DFT results

Task: estimate the r²SCAN+rVV10 result for triclinic C<sub>9</sub>H<sub>7</sub>Mo<sub>2</sub>N<sub>7</sub>O<sub>6</sub> in P-1, no. 2.
Answer: unit cell volume (62 atoms) 677.0 Å³ and volume per atom 10.92 Å³

Task: estimate the r²SCAN result for Ba2CaGa2Al2 in Immm.
Answer: cell volume V (14 atoms) 440.3 Å³ and volume per atom 31.45 Å³

Q: What does PET-OMAD-S (machine-learned potential) give for hexagonal TiZr<sub>2</sub>N<sub>3</sub> in P6<sub>3</sub>/mmc, no. 194?
A: The cell volume (12 atoms) is 155.4 Å³.

Q: What does GGA-PBEsol give for ZrSiN2O in Cm?
A: The cell volume V (20 atoms) is 284.5 Å³.